Computed values

| Formula | Symmetry | Functional | Result |
|---|---|---|---|
| rhombohedral LaI2F | No. 160 | r2SCAN+rVV10 | effective mass of conduction electrons within the a–b plane 1.6 m_0; electron effective mass along c 2.7 m_0 |
| Sr3LuIrO6 | R-3c | r2SCAN meta-GGA | effective mass of conduction electrons within the a–b plane 0.88 m_0; electron effective mass along c 0.60 m_0 |
| triclinic PdTeIBr | No. 2 | r2SCAN+rVV10 | effective mass mn* for electrons 6° away from [11−1] 0.27 m_0; effective mass mn* for electrons 19° away from [1−10] 0.60 m_0; effective mass mn* for electrons 26° away from [101] 1.1 m_0 |
| tetragonal Hf2TiO6 | No. 136 | r2SCAN meta-GGA | effective mass of conduction electrons within the a–b plane 4.5 m_0; electron effective mass along c 2.4 m_0 |
| rhombohedral TlFe(SeO4)2 | No. 148 | r2SCAN+U | effective mass of conduction electrons within the a–b plane 8.5 m_0 |
| tetragonal Cs2Ca2BiAs | No. 99 | r2SCAN+rVV10 | effective mass of conduction electrons within the a–b plane 0.21 m_0; electron effective mass along c 0.25 m_0 |
| monoclinic NiTaO4 | No. 13 | r2SCAN+U | effective mass mn* for electrons 12° away from [101] 0.50 m_0; conduction-band effective mass along b 0.75 m_0; effective mass mn* for electrons 5° away from [10−1] 6.7 m_0 |
| monoclinic K3Sr(PO4)2 | No. 12 | r2SCAN meta-GGA | effective mass mn* for electrons 21° away from [101] 12 m_0 |
| hexagonal K3Na2AuP2 | No. 194 | r2SCAN+rVV10 | effective mass of conduction electrons within the a–b plane 0.34 m_0; electron effective mass along c 0.27 m_0 |
| monoclinic Na5SbO5 | No. 15 | r2SCAN meta-GGA | electron m* at 6° relative to the a axis 0.42 m_0; effective electron mass at 6° to the ab-plane normal 0.43 m_0; conduction-band effective mass along b 0.47 m_0 |
| tetragonal Rb2Yb2BiP | No. 99 | r2SCAN+rVV10 | effective mass of conduction electrons within the a–b plane 0.86 m_0; electron effective mass along c 0.54 m_0 |
| orthorhombic Tl3PaS4 | No. 65 | r2SCAN+rVV10 | electron effective mass along the a axis 1.3 m_0; electron effective mass along c 3.5 m_0; conduction-band effective mass along b 4.4 m_0 |
| monoclinic KSbSeS | No. 5 | r2SCAN+rVV10 | electron m* at 6° relative to the a axis 0.35 m_0; conduction-band effective mass along b 0.37 m_0; effective electron mass at 6° to the ab-plane normal 4.3 m_0 |
| LaGeSbO6 | P312 | r2SCAN meta-GGA | effective mass of conduction electrons within the a–b plane 0.48 m_0; electron effective mass along c 0.60 m_0 |
| monoclinic Sr3B2S6 | No. 12 | r2SCAN meta-GGA | conduction-band effective mass along b 0.71 m_0; effective mass mn* for electrons 27° away from [101] 1.0 m_0; electron effective mass along [10−1] 2.8 m_0 |
| BaTe4O9 | C2/c | r2SCAN meta-GGA | effective electron mass at 5° to the ab-plane normal 1.7 m_0; conduction-band effective mass along b 1.9 m_0; electron m* at 5° relative to the a axis 2.6 m_0 |
| monoclinic SrCoPoO5 | No. 15 | r2SCAN+U | conduction-band effective mass along b 0.44 m_0; electron effective mass perpendicular to the bc plane 0.49 m_0; electron effective mass along c 0.67 m_0 |
| tetragonal Tl2PbI2Cl2 | No. 139 | r2SCAN+rVV10 | effective mass of conduction electrons within the a–b plane 0.36 m_0; electron effective mass along c 4.3 m_0 |
| triclinic CsUH2Br8 | No. 2 | r2SCAN+rVV10 | electron m* at 7° relative to the a axis 11 m_0; effective mass mn* for electrons 11° away from [11−1] 40 m_0 |
| AuInSe2 | P42/m | r2SCAN+rVV10 | effective mass of conduction electrons within the a–b plane 0.74 m_0; electron effective mass along c 0.69 m_0 |
| monoclinic Rb2BaCu2H6 | No. 12 | r2SCAN meta-GGA | electron effective mass along c 0.33 m_0; conduction-band effective mass along b 0.60 m_0; electron effective mass perpendicular to the bc plane 1.4 m_0 |
| monoclinic RbTlSiSeS2 | No. 12 | r2SCAN+rVV10 | conduction-band effective mass along b 0.84 m_0; effective mass mn* for electrons 11° away from [10−1] 0.85 m_0; effective mass mn* for electrons 11° away from [101] 2.6 m_0 |
| orthorhombic C3H3IO2 | No. 64 | r2SCAN+rVV10 | conduction-band effective mass along b 1.5 m_0; electron effective mass along c 1.7 m_0; electron effective mass along the a axis 3.0 m_0 |
| orthorhombic Cu2FeSiS4 | No. 31 | r2SCAN meta-GGA | electron effective mass along the a axis 18 m_0; electron effective mass along c 20 m_0; conduction-band effective mass along b 36 m_0 |
| monoclinic KAl2Br7 | No. 14 | r2SCAN+rVV10 | effective mass mn* for electrons 8° away from [101] 0.41 m_0; conduction-band effective mass along b 0.43 m_0; effective mass mn* for electrons 13° away from [10−1] 0.47 m_0 |
| monoclinic RbNa3WO5 | No. 12 | r2SCAN meta-GGA | electron m* at 3° relative to the a axis 2.4 m_0; conduction-band effective mass along b 17 m_0; effective electron mass at 3° to the ab-plane normal 29 m_0 |
| monoclinic K2YUTe4 | No. 10 | r2SCAN+rVV10 | conduction-band effective mass along b 0.27 m_0; effective mass mn* for electrons 6° away from [101] 0.56 m_0; electron effective mass along [10−1] 1.5 m_0 |
| Bi2Si2O7 | C2/m | r2SCAN meta-GGA | conduction-band effective mass along b 0.56 m_0; electron m* at 36° relative to the a axis 0.62 m_0; effective electron mass at 36° to the ab-plane normal 1.7 m_0 |
| tetragonal La2Pd2O5 | No. 84 | r2SCAN meta-GGA | effective mass of conduction electrons within the a–b plane 1.9 m_0; electron effective mass along c 1.1 m_0 |
| monoclinic BaCuBe2F8 | No. 12 | r2SCAN meta-GGA | conduction-band effective mass along b 14 m_0 |
| monoclinic ScBr2Cl | No. 12 | r2SCAN+rVV10 | conduction-band effective mass along b 2.0 m_0; electron m* at 3° relative to the a axis 2.6 m_0; effective electron mass at 3° to the ab-plane normal 4.1 m_0 |
| orthorhombic LaCuMg2Se4 | No. 63 | r2SCAN meta-GGA | conduction-band effective mass along b 0.40 m_0; electron effective mass along the a axis 0.46 m_0; electron effective mass along c 0.48 m_0 |